Simulation summary

monoclinic YSiS3 (space group P21/c); r²SCAN; electron effective mass 2.00 m_e
monoclinic ZrSn2S4Se2 (space group Cm), +1.6% axial strain in the [010] direction; rev-vdW-DF2; electron effective mass 0.47 m_e